DFT results

HSE06 gives K₇CaGd₂B₁₅O₃₀ [R32] a calculated smallest direct gap of 6.02 eV.
HSE06 gives Na₂TlTiBr₆ [P1] a calculated smallest direct gap of 2.55 eV and a bandgap calculated with spin–orbit coupling (SOC) of 2.45 eV.
r2SCAN0 predicts that SrHI₃O₉ [P2₁/c] has a calculated smallest direct gap of 5.83 eV.
HSE06 predicts that Hf₂SnO₆ [Pbcn] has a calculated smallest direct gap of 5.22 eV, a ρ of 8.71 g cm⁻³ and a formation energy ΔEcp relative to the most competing phases of 31 meV/atom.
HSE06 gives CaMgMo2O8 [C2/m] a calculated smallest direct gap of 5.90 eV, a ρ of 3.56 g cm⁻³ and a formation energy ΔEcp relative to the most competing phases of 16 meV/atom.
r2SCAN+U gives Fe₂CrO₆ [R3m] a calculated smallest direct gap of 2.11 eV.
HSE06 gives RbMgNiCl₆ [C2] a calculated smallest direct gap of 1.48 eV.
HSE06 gives Eu₂GeB₂O₈ [Pbcn] a calculated smallest direct gap of 3.14 eV.